DFT results

hexagonal LaSc$_{6}$Zr$_{2}$ (P$\bar{6}$m2) by r2SCAN meta-GGA -> quadrupole coupling size (Zr) 37.8 MHz, highest NQR line (Zr) 11.3 MHz
monoclinic Bi$_{2}$FeTiO$_{6}$ (C2/c) by r2SCAN+U -> energy above hull 45 meV/atom, density 8.11 g/cm³, formation energy with spin-orbit coupling -1.874 eV/atom
triclinic C$_{11}$H$_{9}$NO$_{2}$ (P$\bar{1}$) by r2SCAN+rVV10 -> distance to the next valence band 0.01 eV
CeCu2Si2 (I4/mmm), (100) surface, 6.0 Å film by DFT (PBEsol) -> work function 4.03 eV